Simulation summary

BaPd (010) (Cmcm) on Ga<sub>2</sub>AsP (112) (P-4m2) [zincblende (110)] was studied in r2SCAN+rVV10 with HSE06 band edges (remark: this method failed a lab check: a barrier's change between two metals on one substrate), where its electron barrier equals 0.709 eV and its hole barrier equals 1.05 eV.

substitutional S on the Si site at the Y<sub>3</sub>Si<sub>5</sub>(0001)/Si(111) interface (1.3 x 10^14 cm^-2) was studied in HSE06 (remark: a lone dopant may differ; an idealized interface; the same calculation in r2SCAN failed its lab check), where its electron barrier equals 0.16 eV and its hole barrier equals 0.99 eV.

Within r2SCAN+rVV10 with HSE06 band edges, P4/mbm Mo3B2(100) on Pnma YScO3(001) (remark: this method failed a lab check: a barrier's change between two metals on one substrate) is found to have an electron barrier of 2.75 eV and a hole barrier of 3.55 eV.

GdSb (100) (Fm-3m) on BaZnF<sub>4</sub> (010) (Cmc2<sub>1</sub>) was studied in r2SCAN+rVV10 with HSE06 band edges (remark: this method failed a lab check: a barrier's change between two metals on one substrate; 4f levels left out), where its electron barrier equals 0.52 eV and its hole barrier equals 6.65 eV.

Within r2SCAN+rVV10 with HSE06 band edges, P-3m1 TiSe2(0001) on Pbam PbZrO3(011) (remark: this method failed a lab check: a barrier's change between two metals on one substrate) is found to have an electron barrier of 2.33 eV and a hole barrier of 1.20 eV.

PtSi (011) (Pnma) on InP (110) (F-43m) was studied in r2SCAN+rVV10 with HSE06 band edges (remark: this method failed a lab check: a barrier's change between two metals on one substrate), where its electron barrier equals 0.45 eV and its hole barrier equals 0.94 eV.

Within r2SCAN+rVV10 with HSE06 band edges, Nb<sub>2</sub>AlC (0001) (P6<sub>3</sub>/mmc) on BaTiO<sub>3</sub> (010) (Amm2) (remark: this method failed a lab check: a barrier's change between two metals on one substrate) is found to have an electron barrier of 0.150 eV and a hole barrier of 3.36 eV.

ML WSi<sub>2</sub>N<sub>4</sub>/NbSe<sub>2</sub> was studied in r2SCAN+rVV10 with HSE06 band edges (remark: this method failed a lab check: a barrier's change between two contacts, against spectra), where its electron barrier equals 2.34 eV and its hole barrier equals 0.357 eV.

Within r2SCAN+rVV10 with HSE06 band edges, TiN (100) (Fm-3m) on KSmS<sub>2</sub> (10-14) (R-3m) (remark: this method failed a lab check: a barrier's change between two metals on one substrate; 4f levels left out) is found to have an electron barrier of 0.402 eV and a hole barrier of 2.69 eV.

Within r2SCAN+rVV10 with HSE06 band edges, P6/mmm CoSn(0001) on Pnma GeSe(100) (remark: this method failed a lab check: a barrier's change between two metals on one substrate) is found to have an electron barrier of 0.521 eV and a hole barrier of 0.811 eV.

Cu (100) (Fm-3m) on Sr<sub>3</sub>Sn<sub>2</sub>O<sub>7</sub> (100) (Cmcm) was studied in r2SCAN+rVV10 with HSE06 band edges (remark: this method failed a lab check: a barrier's change between two metals on one substrate), where its electron barrier equals 0.61 eV and its hole barrier equals 3.52 eV.

Within r2SCAN+rVV10 with HSE06 band edges, TiH<sub>2</sub> (112) (I4/mmm) on Si<sub>2</sub>CN<sub>4</sub> (100) (Aea2) (remark: this method failed a lab check: a barrier's change between two metals on one substrate) is found to have an electron barrier of 2.78 eV and a hole barrier of 2.99 eV.

an YSi contact to GaSb (110) was studied in r2SCAN with HSE06 band edges (remark: this method failed a lab check: a barrier's change between two contacts on one III–V crystal; this method failed a lab check: a barrier's change between two nitrides or other such compounds on Si or Ge), where its electron barrier equals 0.26 eV and its hole barrier equals 0.28 eV.

Within r2SCAN with HSE06 band edges, a HfGa<sub>2</sub> contact to GaN (0001) (remark: this method failed its lab check) is found to have an electron barrier of 0.27 eV and a hole barrier of 2.89 eV.

NiAl (110) (Pm-3m) on LaYO<sub>3</sub> (001) (Pnma) was studied in r2SCAN+rVV10 with HSE06 band edges (remark: this method failed a lab check: a barrier's change between two metals on one substrate), where its electron barrier equals 2.82 eV and its hole barrier equals 3.54 eV.

Ir (110) (Fm-3m) on InSb (110) (F-43m) was studied in r2SCAN+rVV10 with HSE06 band edges (remark: this method failed a lab check: a barrier's change between two metals on one substrate), where its electron barrier equals -0.26 eV and its hole barrier equals 0.35 eV.